First-principles data

## GdLi$_3$Sb$_2$ in P-3m1, No. 164, at 600 kelvin
r²SCAN results
phonon thermal conductivity in the a direction inside one 100 nm grain: 1.9 W/m-K
κ$_L$ along b in a single 100 nm grain: 1.9 W/m-K
lattice contribution to the thermal conductivity along c within one grain of size 100 nm: 1.4 W/m-K

## Mg$_2$SrF$_6$ in P-31m, No. 162, at 600 kelvin
r²SCAN results
phonon thermal conductivity in the a direction inside one 100 nm grain: 2.7 W/m-K
κ$_L$ along b in a single 100 nm grain: 2.7 W/m-K
lattice contribution to the thermal conductivity along c within one grain of size 100 nm: 1.9 W/m-K

## BiYO$_4$ in P2/c, No. 13, at 300 kelvin
r²SCAN results
phonon thermal conductivity in the a direction inside one 100 nm grain: 3.0 W/m-K
κ$_L$ along b in a single 100 nm grain: 2.2 W/m-K
lattice contribution to the thermal conductivity along c within one grain of size 100 nm: 3.0 W/m-K

## NbNaO$_3$ in Pna2$_1$, No. 33, at 300 kelvin
r²SCAN results
phonon thermal conductivity in the a direction inside one 100 nm grain: 2.9 W/m-K
κ$_L$ along b in a single 100 nm grain: 2.9 W/m-K
lattice contribution to the thermal conductivity along c within one grain of size 100 nm: 1.8 W/m-K

## VCa$_3$N$_3$ in Cmcm, No. 63, at 600 kelvin
r²SCAN results
phonon thermal conductivity in the a direction inside one 100 nm grain: 2.6 W/m-K
κ$_L$ along b in a single 100 nm grain: 3.0 W/m-K
lattice contribution to the thermal conductivity along c within one grain of size 100 nm: 3.5 W/m-K

## ZnCuYP$_2$ in P3m1, No. 156, at 300 kelvin
r²SCAN results
phonon thermal conductivity in the a direction inside one 100 nm grain: 4.9 W/m-K
κ$_L$ along b in a single 100 nm grain: 4.9 W/m-K
lattice contribution to the thermal conductivity along c within one grain of size 100 nm: 1.9 W/m-K

## CdCuF$_4$ in I4/mcm, No. 140, at 300 kelvin
r²SCAN results
phonon thermal conductivity in the a direction inside one 100 nm grain: 2.7 W/m-K
κ$_L$ along b in a single 100 nm grain: 2.7 W/m-K
lattice contribution to the thermal conductivity along c within one grain of size 100 nm: 2.8 W/m-K

## hexagonal GaYO$_3$ in P6$_3$cm, No. 185, at 300 kelvin
r²SCAN results
phonon thermal conductivity in the a direction inside one 100 nm grain: 5.0 W/m-K
κ$_L$ along b in a single 100 nm grain: 5.0 W/m-K
lattice contribution to the thermal conductivity along c within one grain of size 100 nm: 7.2 W/m-K

## SiTe in Cmc2$_1$, No. 36, at 300 kelvin
r2SCAN+rVV10 results
phonon thermal conductivity in the a direction inside one 100 nm grain: 8.1 W/m-K
κ$_L$ along b in a single 100 nm grain: 0.78 W/m-K
lattice contribution to the thermal conductivity along c within one grain of size 100 nm: 11 W/m-K

## Co$_3$N in P6$_3$22, No. 182, at 300 kelvin
r²SCAN results
remark: metallic, and in good metals electrons carry most of the heat; the lattice part leaves out scattering by electrons, so may be too high
phonon thermal conductivity in the a direction inside one 100 nm grain: 7.0 W/m-K
κ$_L$ along b in a single 100 nm grain: 7.0 W/m-K
lattice contribution to the thermal conductivity along c within one grain of size 100 nm: 9.3 W/m-K

## AlMnSi in Pnma, No. 62, at 600 kelvin
r²SCAN results
phonon thermal conductivity in the a direction inside one 100 nm grain: 8.7 W/m-K
κ$_L$ along b in a single 100 nm grain: 9.1 W/m-K
lattice contribution to the thermal conductivity along c within one grain of size 100 nm: 8.8 W/m-K

## Gd3NCl6 in P-1, at 300 K
r²SCAN results
phonon thermal conductivity in the a direction inside one 100 nm grain: 0.60 W/m-K
κ$_L$ along b in a single 100 nm grain: 0.59 W/m-K
lattice contribution to the thermal conductivity along c within one grain of size 100 nm: 0.50 W/m-K

## AgYBaS$_3$ in Cmcm, No. 63, at 300 kelvin
r²SCAN results
phonon thermal conductivity in the a direction inside one 100 nm grain: 2.2 W/m-K
κ$_L$ along b in a single 100 nm grain: 0.86 W/m-K
lattice contribution to the thermal conductivity along c within one grain of size 100 nm: 1.3 W/m-K

## AlYBa$_2$S$_5$ in Cmc2$_1$, No. 36, at 300 kelvin
r2SCAN+rVV10 results
phonon thermal conductivity in the a direction inside one 100 nm grain: 3.6 W/m-K
κ$_L$ along b in a single 100 nm grain: 0.85 W/m-K
lattice contribution to the thermal conductivity along c within one grain of size 100 nm: 1.3 W/m-K

## GaInMgSe$_4$ in I-4, No. 82, at 600 kelvin
r2SCAN+rVV10 results
phonon thermal conductivity in the a direction inside one 100 nm grain: 1.3 W/m-K
κ$_L$ along b in a single 100 nm grain: 1.3 W/m-K
lattice contribution to the thermal conductivity along c within one grain of size 100 nm: 2.0 W/m-K

## Na4RuH6 in R-3c, at 300 K
r²SCAN results
phonon thermal conductivity in the a direction inside one 100 nm grain: 2.3 W/m-K
κ$_L$ along b in a single 100 nm grain: 2.3 W/m-K
lattice contribution to the thermal conductivity along c within one grain of size 100 nm: 2.9 W/m-K